{"formula": "CIN", "sg": "R3m, rhombohedral", "xc": "PET-MAD-S 1.6+D3(BJ) (machine-learned potential)", "conventional cell volume (hexagonal axes, 9 atoms) [Å³]": 227.5, "volume per atom [Å³]": 25.27}
{"formula": "In2Ga2STe3", "sg": "Cm", "xc": "DFT (PBEsol)", "unit cell volume [Å³]": 398.1, "number of atoms in the cell": 16}
{"formula": "3C-CSi", "sg": "F-43m, cubic", "xc": "SevenNet-l3i5+D3(BJ) (machine-learned potential)", "volume of the unit cell (8 atoms) [Å³]": 82.13}
{"formula": "Ti4CuP3", "sg": "P-31m", "xc": "DFT (PBEsol)", "cell volume V [Å³]": 221.3, "number of formula units Z": 2, "volume per atom [Å³]": 13.83}
{"formula": "Cl6K2Ru", "sg": "I4/mmm, tetragonal", "xc": "r²SCAN+rVV10", "volume of the conventional unit cell [Å³]": 448.2, "number of atoms in the cell": 18, "volume per atom [Å³]": 24.90}
{"formula": "Al2Ni", "sg": "Fm-3m, cubic", "xc": "PET-OMat-S (machine-learned potential)", "cell volume V (12 atoms) [Å³]": 182.9}
{"formula": "SrCo2Ga2", "sg": "Fddd", "xc": "DFT (PBEsol)", "unit-cell volume [Å³]": 708.4, "number of formula units Z": 8, "volume per atom [Å³]": 17.71}
{"formula": "As3I5In2Zn4", "sg": "Cmm2, orthorhombic", "xc": "r²SCAN+rVV10", "unit-cell volume (28 atoms) [Å³]": 871.4}
{"formula": "FOSc", "sg": "I-4m2, tetragonal", "xc": "hybrid DFT (HSE06)", "volume of the conventional unit cell (Z = 4) [Å³]": 167.6, "volume per atom [Å³]": 13.97}
{"formula": "CCsO5Pu", "sg": "P6_3/mmc, hexagonal", "xc": "DFT (r2SCAN)", "unit-cell volume [Å³]": 271.8, "number of atoms in the cell": 16}
{"formula": "BeSSe5Zn5", "sg": "Pm, monoclinic", "xc": "DFT (PBEsol)", "cell volume V (Z = 1) [Å³]": 250.5}
{"formula": "NaGeP", "sg": "R3m", "xc": "DFT (PBEsol)", "volume of the conventional unit cell (hexagonal axes, 9 atoms) [Å³]": 193.0}
{"formula": "HgNi4Th", "sg": "F-43m, cubic", "xc": "DFT (r2SCAN)", "conventional cell volume (24 atoms) [Å³]": 358.8, "volume per atom [Å³]": 14.95}
{"formula": "HNaSe", "sg": "I4mm, tetragonal", "xc": "DFT (LDA)", "cell volume [Å³]": 118.3, "number of atoms in the cell": 6}
{"formula": "SmSbO4", "sg": "P-1", "xc": "r²SCANh", "unit cell volume [Å³]": 309.4, "number of atoms in the cell": 24, "volume per atom [Å³]": 12.89}
{"formula": "Ba2CuO6Ta", "sg": "Fm-3m, cubic", "xc": "DFT (r2SCAN)", "unit cell volume (40 atoms) [Å³]": 524.4, "volume per atom [Å³]": 13.11}